## α-tetraphosphorus pentasulfide, point defect H(i)
the study of a defect in DD-RSH-CAM (with r2SCAN+rVV10's lattice and size correction) results
DD-RSH-CAM acceptor transition level of the defect relative to the valence band maximum: 2.10 eV
deepest defect level from the nearest band edge (DD-RSH-CAM): 1.87 eV
depth of the hydrogen interstitial donor level below the conduction band edge, from DD-RSH-CAM: 1.87 eV
H⁺ interstitial formation energy for EF at the top of the valence band (DD-RSH-CAM, chemical potential set by H2 gas): -0.49 eV